{"formula": "SrLa2Ag", "sg": "P4mm", "xc": "PET-OMAD-S (machine-learned potential)", "remark": "doubtful: it relaxed to a cell whose proportions differ from the given one's by over 8%", "stiffness matrix element C11 [GPa]": 43.06, "stiffness matrix element C12 [GPa]": 22.99, "stiffness matrix element C13 [GPa]": 20.65, "stiffness matrix element C33 [GPa]": 24.83, "stiffness matrix element C44 [GPa]": -2.79}
{"formula": "NaRbS", "sg": "F-43m", "xc": "PET-MAD-S 1.6 (machine-learned potential)", "stiffness matrix element C11 [GPa]": 37.36, "stiffness matrix element C12 [GPa]": 12.75, "stiffness matrix element C44 [GPa]": -1.61}
{"formula": "bcc La", "experimental value": "C44 10 GPa (bcc, bcc phase, stabilised by temperature)", "xc": "PET-OMat-S (machine-learned potential)", "remark": "doubtful: the cell is unstable against strain in DFT", "stiffness matrix element C11 [GPa]": -26.47, "stiffness matrix element C12 [GPa]": 45.77, "stiffness matrix element C44 [GPa]": 7.83}
{"formula": "RhPdZnGe", "sg": "P4mm", "xc": "PET-OMat-S (machine-learned potential)", "stiffness matrix element C11 [GPa]": 141.2, "stiffness matrix element C12 [GPa]": 148.7, "stiffness matrix element C13 [GPa]": 144.7, "stiffness matrix element C33 [GPa]": 139.9, "stiffness matrix element C44 [GPa]": 29.05}
{"formula": "InCoBa2", "sg": "R3m", "xc": "PET-OMat-S (machine-learned potential)", "stiffness matrix element C11 [GPa]": 25.24, "stiffness matrix element C12 [GPa]": 18.12, "stiffness matrix element C13 [GPa]": 0.26, "stiffness matrix element C33 [GPa]": -0.36, "stiffness matrix element C44 [GPa]": -0.13}